DFT results

At the r2SCAN+SOC level, CuCd5 [P-3m1, #164] (at the lattice parameters of Ag5Cu) shows a density of states N(E) averaged over approximately EF ± 0.2 eV of 0.253 states/eV per atom.